Calculated properties

* Mo2B(211) contact on LiAlSi(110): r²SCAN+rVV10 with HSE06 band edges (remark: this method failed a lab check: a barrier's change between two metals on one substrate) electron barrier 0.11 eV, hole barrier 0.36 eV
* omega-Zr: r²SCAN plasma energy 4.0 eV, root mean square Fermi speed 0.41 ×10⁶ m/s, coupling weighted logarithmic mean phonon energy 15 meV, coupling weighted root mean square phonon energy 16 meV, lambda times mean square phonon energy 150 meV², phonon energy below which half of lambda lies 15 meV